Calculated properties

We ran GGA-PBE on CsSbTe2 (space group R-3m) and found that its magnetic moment is 0.00 μB/atom.
We ran PBEsol0 on Ge3Si (space group P3m1) ((0001) in-plane biaxial strain of -4.5%) and found that its calculated band gap is 0.88 eV.
When Zr3GeO8 (space group I-42m) is calculated with Boltzmann equation in r2SCAN, the mean lattice thermal conductivity in r2SCAN at 300 K is 4.5 W/(m K).
When antimony-doped MoSe2 with a dopant concentration of 10^15.8 cm⁻³, grown at 1100 °C and anion share 0.4 is calculated with VASP (PBEsol), the log10 of the holes per cm³ is 15.79 and the supersaturation is -0.856 eV.
When ScMnGa (space group P4/nmm) is calculated with r²SCAN, the largest atomic moment is 3.66 μB, the magnetisation is 0.00 T, the size of the spin polarisation at Fermi level is 0.0 % and the lead of parallel spins over the best other order is -123 meV per magnetic atom.
When a (0 0 1)-oriented Sn2AgIrLa surface (space group P4/nmm) is calculated with RPBE, the adsorption energy of C by RPBE is 3.73 eV, the adsorption energy of CH3 by RPBE is 1.34 eV and the adsorption energy of C less that of CH3 by RPBE is 2.39 eV.
When CoCs3F6 (space group I4/m) is calculated with r2SCAN+U, the volume is 20.8 Å³/atom.
When SbBO3 (space group P21) is calculated with r2SCAN, of the electrons alone, the birefringence is 0.270 and the refractive index is 1.912.
We ran HSE on a (11-20)-oriented AlGa3InP5 surface (space group R3m) (film thickness 7.8 Å) and found that its calculated band gap is 2.03 eV.
When CdAgTaTi2 (space group I4mm) is calculated with r²SCAN, the magnetic moment is 0.00 μB/atom.
When the (001) surface of UO2(SeO4) (space group P21/c) is calculated with r2SCAN+rVV10, the surface semilocal ionisation energy is 8.75 eV and the surface semilocal electron affinity is 6.03 eV.
We ran HSE on Ba2ZrS4 (space group Cmce) and found that its calculated least direct gap is 1.52 eV.
When PtK2Sb2 (space group Cmcm) is calculated with r2SCAN+rVV10, the formation energy is -0.42 eV/atom.
We ran GGA-PBEsol on Cd3PSb (space group Pmm2) and found that its density of states within about 0.2 eV of the Fermi level is 0.185 states/eV per atom.
We ran DFT-LDA on a 2D form of SnMoS4 and found that its calculated band gap is 0.00 eV.
When HfSe4 (space group C2/c) (spin polarization neglected) is calculated with r2SCAN+rVV10, the volume is 25.7 Å³/atom.
We ran HSE on Mn2Li2O3 (space group I-4m2) and found that its calculated least direct gap is 3.22 eV.
We ran r²SCAN on ThK2H6 (space group P-62m) and found that its magnetic moment is 0.00 μB/atom.
When wurtzite SiGe (under uniaxial strain of -1.5% in the [1-100] direction) is calculated with GW (G0W0@PBE), the calculated smallest direct gap is 0.933 eV.
Experimentally, CdCl2 (R-3m) has a formation enthalpy of -391.5 kJ/mol (298 K). We ran GGA-PBEsol on CdCl2 (space group Pbcn) and found that its formation energy is -1.12 eV/atom.
When MoNa3O4I (space group P4/nmm) is calculated with r2SCAN+U, the density is 3.54 g/cm³ and the energy above competing phases is 83 meV/atom.
When UCuBa2O6 (space group I4/m) is calculated with r2SCAN+rVV10, the volume is 14.6 Å³/atom.
We ran PBEsol with the coupling to phonons on Tl2Ba (space group Imma) and found that its Sommerfeld coefficient γ is 2.49 mJ/(mol K²).
We ran r2SCAN+U on OsCrO4 (space group Pnc2) and found that its magnetic moment is 0.00 μB/atom.
We ran r2SCAN+rVV10 on ScCaLiN2 (space group P3m1) and found that its density is 3.11 g/cm³, its energy above competing phases is 32 meV/atom and its cohesive energy is 4.89 eV/atom.
We ran GGA-PBEsol on breithauptite (NiSb) (space group P63/mmc) (under an applied pressure of 5 GPa) and found that its change in volume is -3.505 %.
When MgSb2O4 (space group P21/c) is calculated with r²SCAN, the volume is 16.6 Å³/atom.
We ran GGA-PBE on a sheet of WMoO6 (space group Pm) (1 layer) (remark: doubtful) and found that its surface electron affinity is 7.09 eV.
When NbMoCN (space group P3m1) is calculated with r²SCAN, the formation energy is -0.50 eV/atom.
We ran vdW-DF-cx on BiClF2 (space group Cm) and found that its magnetic moment is 0.00 μB/atom.
We ran r²SCAN on a (11-20)-oriented CrMo3N4 surface (space group P-6m2) (film thickness 4.2 Å) (remark: doubtful) and found that its calculated band gap is 0.00 eV.
When Zr on nitride planes Al·Al·Al·Al·Al·Al·Al·Al·Al·Ga on GaN at +0.5% strain, In in channel plane 4 is calculated with GGA-PBEsol (remark: planes in order from the GaN), the sheet density is 33.8 10¹²/cm², the mean barrier height is 1.42 eV, the least buckling of a nitride plane is 0.55 Å, the depth of the electron gas is 7.38 Å and the subband splitting is 0.963 eV.